Computed values

compound & space group & system & functional & remark & result \\
\hline
orthorhombic MnScGaS$_4$ & Pnma & - & r2SCAN & - & √⟨u²⟩ per Cartesian component for Mn at 0 K 0.053 Å; √⟨u²⟩ per Cartesian component for Sc at 0 K 0.048 Å; √⟨u²⟩ per Cartesian component for Ga at 0 K 0.044 Å; √⟨u²⟩ per Cartesian component for S at 0 K 0.052 Å \\
rhombohedral Na$_3$NdBr$_6$ & R3 & - & derived from HSE06, and from the Bethe-Salpeter equation (on r2SCAN's bands, from G0W0's gap), with any spin-orbit correction & - & excitation energy of the lowest optically active exciton, including any spin-orbit correction 5.80 eV \\
tetragonal YInWO$_6$ & P4$_2$nm & hole-type charge carriers & HSE06 + SOC & - & peak thermoelectric power factor per relaxation time at room temperature 6.0 ×10¹⁰ W/(m K² s); peak thermoelectric power factor per relaxation time at 600 K 14 ×10¹⁰ W/(m K² s); peak thermoelectric power factor per relaxation time at 900 K 22 ×10¹⁰ W/(m K² s) \\
AlSb(110) contacted by NbSi$_2$ & - & - & r2SCAN & - & interfacial energy γ 1.60 J/m² \\
P4/mbm KAlF4(001) on Pnma Ca2Ge(001) & - & - & r2SCAN+rVV10 & - & interfacial work of separation 0.32 J/m²; minimum distance across the interface d$_{min}$ 2.36 Å; interfacial dipole -2.87 eV \\
ZrSi(010) deposited on ZrB$_{12}$(100) & - & - & r2SCAN+rVV10 & - & interfacial work of separation 3.39 J/m²; minimum distance across the interface d$_{min}$ 2.15 Å; contact potential difference -0.31 eV \\
MgAu8Al2 & C2/m & - & r2SCAN & - & incompressibility 128 GPa \\
monoclinic Ba$_2$ZnAsN & P2$_1$/m & electron transport & r2SCAN + SOC & The undoped crystal's own electrons and holes change the coefficient by 10 μV/K or more up to 10¹⁹ per cm³ at 900 K, and the second set's often at heavier doping and lower temperature too. Those values hang on the gap, and on giving electrons and holes the same relaxation time. r2SCAN usually makes a gap too narrow. HSE06 gives these bands a gap of 1.31 eV & thermoelectric power at room temperature and a carrier density of 1e+18 cm⁻³ -593 μV/K; thermoelectric power at room temperature and a carrier density of 1e+19 cm⁻³ -395 μV/K; thermoelectric power at room temperature and a carrier density of 1e+20 cm⁻³ -202 μV/K; thermoelectric power at room temperature and a carrier density of 1e+21 cm⁻³ -53 μV/K \\